Computed values

* tetragonal TlBaNpS4 in No. 107: r2SCAN+rVV10 unit-cell volume 415.9 Å³, number of formula units Z 2, volume per atom 29.71 Å³
* rhombohedral Ga4NP2As in No. 160: DFT-r2SCAN cell volume (hexagonal axes, 24 atoms) 445.6 Å³
* rhombohedral Nb4C3 in No. 166: DFT-PBE unit cell volume (hexagonal axes, 21 atoms) 263.1 Å³, volume per atom 12.53 Å³
* tetragonal EuIn2Si2 in No. 99: DFT-PBEsol volume of the conventional unit cell 136.4 Å³, number of formula units Z 1
* MnW2I8 in C2/m: r2SCAN+U+rVV10 unit-cell volume (Z = 2) 808.5 Å³
* orthorhombic Ta2TiC3 in No. 71: DFT-PBEsol volume of the unit cell 127.8 Å³, number of atoms in the cell 12
* orthorhombic Ge2NBr in No. 31: DFT (LDA) volume of the unit cell 143.5 Å³, number of formula units Z 2
* tetragonal HfPtPd2 in No. 123: DFT-HSE06 unit cell volume (Z = 1) 63.41 Å³
* Zr5AlSn2 in I4/mcm: DFT-r2SCAN volume of the conventional unit cell (Z = 4) 698.9 Å³
* tetragonal LaRhPdIn2 in No. 129: PET-OMAD-S (machine-learned potential) volume of the conventional unit cell (10 atoms) 221.0 Å³, volume per atom 22.10 Å³
* tetragonal HfS (hafnium monosulfide) in No. 109: DFT-PBEsol volume of the unit cell 133.0 Å³, number of atoms in the cell 8, volume per atom 16.63 Å³
* cubic Cu3Sb (tricopper antimonide) in No. 221: DFT-PBEsol conventional cell volume (4 atoms) 56.80 Å³
* LiNbO3-type magnesium titanate in No. 161: rigid-ion Morse (force field) volume of the unit cell (hexagonal axes) 308.5 Å³, number of formula units Z 6
* tetragonal Cu4AuPO4 in No. 87: r2SCAN+rVV10 cell volume V (Z = 4) 572.0 Å³
* hexagonal PbGe in No. 186: DFT-PBEsol cell volume (4 atoms) 126.0 Å³, volume per atom 31.49 Å³
* tetragonal TaCo2Ag in No. 123: DFT-PBEsol volume of the conventional unit cell 52.65 Å³, number of formula units Z 1, volume per atom 13.16 Å³
* K2MnCr2S6 in Cm: DFT-r2SCAN unit cell volume (22 atoms) 475.2 Å³
* Zr3NiIrPdAl3 in P-6: DFT-r2SCAN unit cell volume (Z = 1) 152.6 Å³
* tetragonal CdCo3Al2 in No. 123: SCAN unit cell volume (Z = 1) 73.42 Å³
* Zn4SeS3Br4 in P1: DFT-r2SCAN volume of the conventional unit cell 303.4 Å³, number of atoms in the cell 12
* tetragonal SrAuSi3 in No. 107: HSE06+D3 cell volume (10 atoms) 184.2 Å³
* B2 cesium bromide: DFT-PBE unit cell volume 84.45 Å³, number of formula units Z 1
* orthorhombic SnSi2CGe2 in No. 44: DFT (LDA) volume of the conventional unit cell 223.0 Å³, number of formula units Z 2
* triclinic Ba4Ni7PtP12 in No. 2: DFT-PBEsol cell volume V (Z = 1) 470.0 Å³
* orthorhombic CaNiAl2 in No. 63: DFT-PBEsol unit cell volume 289.6 Å³, number of formula units Z 4
* monoclinic Sn4S5TeSe2 in No. 8: SevenNet-l3i5 (machine-learned potential) volume of the unit cell (24 atoms) 641.2 Å³
* monoclinic La2Ir2RhHg in No. 12: DFT-r2SCAN unit cell volume (Z = 2) 241.8 Å³
* rhombohedral Zn12TiS13 in No. 146: DFT-HSE06 conventional cell volume (hexagonal axes, 78 atoms) 1580 Å³, volume per atom 20.25 Å³
* ZrHfMn in Imma: SevenNet-0 (machine-learned potential) unit-cell volume 221.5 Å³, number of atoms in the cell 12
* hexagonal AlB3Sb4 in No. 187: PBE+D3(BJ) unit cell volume (8 atoms) 176.7 Å³, volume per atom 22.08 Å³
* monoclinic CsTlMnBr4 in No. 11: r2SCAN+U+rVV10 cell volume (Z = 2) 487.9 Å³
* UNiP2 in P4/nmm: DFT-PBEsol volume of the conventional unit cell 122.3 Å³, number of formula units Z 2, volume per atom 15.29 Å³